{"formula": "Ba2CaCrO6", "sg": "Cmc21", "xc": "r2SCAN+U", "unit cell volume (40 atoms) [Å³]": 780.0}
{"formula": "LaIr2GaSn", "sg": "P4/nmm", "xc": "PBE", "cell volume (Z = 2) [Å³]": 207.4}
{"formula": "L21 Co2FeAl", "xc": "PBEsol", "volume of the unit cell (Z = 4) [Å³]": 177.8, "volume per atom [Å³]": 11.12}
{"formula": "ZrRhAs", "sg": "Pnma", "xc": "r²SCAN", "cell volume V [Å³]": 198.1, "number of atoms in the cell": 12, "volume per atom [Å³]": 16.51}
{"formula": "Ag6InSn", "sg": "Pmm2", "xc": "r²SCAN", "volume of the unit cell (Z = 1) [Å³]": 153.5}
{"formula": "Li2BaSe2", "sg": "I4/mmm", "xc": "SCAN+rVV10", "volume of the unit cell (10 atoms) [Å³]": 227.2, "volume per atom [Å³]": 22.72}
{"formula": "Sr2PtRh3", "sg": "R-3m", "xc": "r²SCAN", "cell volume (hexagonal axes, 18 atoms) [Å³]": 344.5}
{"formula": "Sr2TiSnO6", "sg": "P4/mmm", "xc": "PET-OMat-S (machine-learned potential)", "volume of the conventional unit cell (10 atoms) [Å³]": 130.9}
{"formula": "Sn8Ge4PbSi3", "sg": "Pm", "xc": "PBEsol", "unit cell volume [Å³]": 464.1, "number of formula units Z": 1}
{"formula": "Rb7Fe2F11", "sg": "C2/c", "xc": "r2SCAN+U", "cell volume V [Å³]": 1515, "number of formula units Z": 4}
{"formula": "Al3Ag", "sg": "Pm-3m", "xc": "PBEsol", "unit cell volume (Z = 1) [Å³]": 65.64}
{"formula": "Ba5Al4Si4H6", "sg": "R3m", "xc": "r2SCAN+rVV10", "unit cell volume (hexagonal axes, Z = 3) [Å³]": 1178}
{"formula": "BaMgSnWO6", "sg": "R3m", "xc": "r²SCAN", "cell volume V (hexagonal axes) [Å³]": 399.3, "number of formula units Z": 3, "volume per atom [Å³]": 13.31}
{"formula": "LiBaScAs2", "sg": "I-4m2", "xc": "r²SCAN", "unit cell volume (Z = 2) [Å³]": 254.1}
{"formula": "NiCu2", "sg": "C2/m", "xc": "PBEsol", "unit-cell volume (Z = 4) [Å³]": 131.3}
{"formula": "SnSi9", "sg": "I-4m2", "xc": "PBEsol", "volume of the conventional unit cell [Å³]": 425.8, "number of atoms in the cell": 20}
{"formula": "AsSCl", "sg": "P63mc", "xc": "LDA", "unit cell volume [Å³]": 126.9, "number of atoms in the cell": 6}
{"formula": "NiPd5InSn", "sg": "Amm2", "xc": "PBEsol", "unit cell volume (Z = 2) [Å³]": 243.2, "volume per atom [Å³]": 15.20}
{"formula": "MgCdS2", "sg": "Pmmn", "xc": "PET-OMat-S (machine-learned potential)", "volume of the conventional unit cell [Å³]": 155.5, "number of atoms in the cell": 8}
{"formula": "SnGeS2", "sg": "Cm", "xc": "CHGNet 0.3.0 (machine-learned potential)", "remark": "doubtful: it relaxed to a cell whose proportions differ from the given one's by over 8%", "unit cell volume [Å³]": 192.4, "number of formula units Z": 2}
{"formula": "GeHf5N8", "sg": "Pm", "xc": "PET-MAD-S 1.6 (machine-learned potential)", "unit cell volume (14 atoms) [Å³]": 213.1}
{"formula": "GeSe2", "sg": "P21/c", "xc": "MACE-MPA-0+D3(BJ) (machine-learned potential)", "cell volume V [Å³]": 322.1, "number of formula units Z": 4, "volume per atom [Å³]": 26.84}
{"formula": "CaSbBr", "sg": "Fdd2", "xc": "AM05", "cell volume [Å³]": 738.6, "number of formula units Z": 8, "volume per atom [Å³]": 30.77}
{"formula": "HfV3O8", "sg": "Pmmm", "xc": "PBEsol", "volume of the unit cell [Å³]": 126.5, "number of atoms in the cell": 12, "volume per atom [Å³]": 10.54}